DFT results

WNi8 in I4/mmm / r²SCAN, intrinsic part, bands filled at 300 K (remark: without its moments) / unconventional spin Hall conductivity (r²SCAN, spin polarisation along the spin flow) 25 ħ/e S/cm / spin Hall conductivity σ_SH from the r2SCAN meta-GGA 678 ħ/e S/cm